First-principles data

Within PET-OMat-S (machine-learned potential), orthorhombic intermetallic PdAuCuIn in Pmmm, orthorhombic is found to have a cell volume V of 65.92 Å³ and a number of atoms in the cell of 4. Within PBE, Li2Mn3V2Cl12 in C2/m is found to have a cell volume (38 atoms) of 833.7 Å³. Within OFR2, cubic intermetallic NiIn₂ in Fm3̄m, cubic is found to have a volume of the conventional unit cell (Z = 4) of 230.6 Å³ and a volume per atom of 19.22 Å³. Within PBEsol, ilmenite NbLiO₃ is found to have a cell volume V (hexagonal axes, Z = 6) of 331.3 Å³. Within r2SCAN, cubic lithium chromium telluride LiCr₂Te₄ in Fd3̄m, cubic is found to have a unit cell volume (Z = 8) of 1490 Å³. Within r2SCAN, cubic nickel silicide NiSi₂ in Fm3̄m, cubic is found to have a unit cell volume (12 atoms) of 155.9 Å³ and a volume per atom of 13.00 Å³. trigonal intermetallic Cs₃Rb₃Bi₂ in P3m1, trigonal was studied in r2SCAN, where its unit-cell volume equals 441.5 Å³, its number of formula units Z equals 1 and its volume per atom equals 55.18 Å³. Within PET-OMat-S (machine-learned potential), rhombohedral InAgSeTe in R3m, rhombohedral is found to have a unit cell volume (hexagonal axes) of 384.5 Å³ and a number of formula units Z of 3. Within r2SCAN, rhombohedral intermetallic LaPdCu₂ in R3m, rhombohedral is found to have a unit cell volume (hexagonal axes) of 232.1 Å³ and a number of formula units Z of 3. Within r2SCAN+rVV10, cubic lithium ytterbium rhodium antimonide LiYbRhSb in F4̄3m, cubic is found to have a volume of the conventional unit cell (16 atoms) of 284.2 Å³. Sr2Ti2O5 in P4/mmm was studied in PBEsol, where its unit-cell volume (9 atoms) equals 116.9 Å³. Ag3BrI2 in Imm2 was studied in r2SCAN+D4, where its conventional cell volume (12 atoms) equals 398.6 Å³. Within PBEsol, orthorhombic lead tin telluride PbSnTe₂ in Pmmm, orthorhombic is found to have a unit cell volume of 385.2 Å³, a number of formula units Z of 3 and a volume per atom of 32.10 Å³. Within r2SCAN, MnP-type IrSi in Pnma is found to have a cell volume (Z = 4) of 113.0 Å³ and a volume per atom of 14.12 Å³. tetragonal intermetallic CsRbCa₂Bi₂ in P4mm, tetragonal was studied in r2SCAN, where its volume of the conventional unit cell equals 266.5 Å³ and its number of formula units Z equals 1. Within PBE, orthorhombic RuMoSr₂Ba₂O₈ in Amm2, orthorhombic is found to have a unit cell volume (28 atoms) of 416.0 Å³. Within PBEsol, chalcopyrite GaAgS₂ in I4̄2d, tetragonal is found to have a unit cell volume (16 atoms) of 338.6 Å³. Within PET-OMat-S (machine-learned potential), cubic intermetallic ScZrPd₄ in F4̄3m, cubic is found to have a unit cell volume (Z = 4) of 419.6 Å³. rhombohedral Sc₈C₃OS₄ in R3̄m, rhombohedral was studied in r2SCAN+rVV10, where its volume of the conventional unit cell (hexagonal axes) equals 710.9 Å³ and its number of atoms in the cell equals 48. monoclinic AgBS₂ in C2/c, monoclinic was studied in LDA, where its cell volume (Z = 4) equals 285.9 Å³ and its volume per atom equals 17.87 Å³. Within r2SCAN, trigonal lithium hafnium cadmium boride LiHfCdB₃ in P3̄m1, trigonal is found to have a unit cell volume of 148.4 Å³ and a number of atoms in the cell of 12. Within r2SCAN, rhombohedral lithium scandium arsenide Li₃Sc₂As₃ in R3̄m, rhombohedral is found to have a unit cell volume (hexagonal axes) of 408.5 Å³ and a number of formula units Z of 3. Within r2SCAN, tetragonal copper iron chromium sulfide CuFe₃Cr₈S₁₆ in P4̄m2, tetragonal is found to have a unit cell volume (28 atoms) of 490.8 Å³. hcp Cd in P63/mmc was studied in LDA, where its cell volume V (2 atoms) equals 40.07 Å³.